optB88-vdW run on Pt₂Pd₂Te₆SeS (Cm, #8) finished: density of states within about 0.4 eV of the Fermi level = 0.446 states/eV per atom
DFT (PBEsol) run on TiAuGeSi (P4/nmm, #129) finished: density of states within about 0.4 eV of the Fermi level = 0.521 states/eV per atom
HSE06+D3(BJ) run on TiMo₃S₆Te₂ (P3m1, #156), -1.6% biaxial strain parallel to (0001) finished: density of states within about 0.4 eV of the Fermi level = 0.141 states/eV per atom
HSE12s run on Ni₆HfGe₄ (P6̄m2, #187), copper substituting for nickel (11-fold site), on 1 of 18 sublattice sites finished: density of states within about 0.4 eV of the Fermi level = 0.348 states/eV per atom
hybrid DFT (HSE06) run on Mg₂Pd₈Zn (P4/mmm, #123), gold substituting for magnesium, 12.5% Au substitution finished: density of states within about 0.4 eV of the Fermi level = 0.539 states/eV per atom
BLYP run on CaRuFeSi2 (I-4m2) finished: density of states within about 0.4 eV of the Fermi level = 0.737 states/eV per atom
DFT-LDA run on Ca₂Ni₃P₄ (P4̄m2, #115) finished: density of states within about 0.4 eV of the Fermi level = 0.494 states/eV per atom
r2SCAN+D3(BJ)-ATM run on Sn₃Si₄C₃ (Cm, #8) finished: density of states within about 0.4 eV of the Fermi level = 0.163 states/eV per atom
DFT (r2SCAN) run on PtNi₂Cu₄ (R3m, #160), iron substituting for nickel (site 1 of 2), 25% Fe substitution finished: density of states within about 0.4 eV of the Fermi level = 0.640 states/eV per atom, spin polarisation near the Fermi level = -39.32 %, net spin moment of the cell = 3.879 μB, largest spin moment on one atom = 2.879 μB
r2SCAN+SOC run on Ni2GeS4 (Fd-3m), +3% biaxial strain in the (001) plane finished: density of states within about 0.4 eV of the Fermi level = 0.692 states/eV per atom, mean in-plane stress, positive in tension = 1.878 GPa
HSE12s run on beta-molybdenum digermanide (I4/mmm, #139), silver substituting for germanium, on 1 of 18 sublattice sites finished: density of states within about 0.4 eV of the Fermi level = 0.315 states/eV per atom
DFT (PBEsol) run on V12Ga2SiGe (Fm-3) finished: density of states within about 0.4 eV of the Fermi level = 1.338 states/eV per atom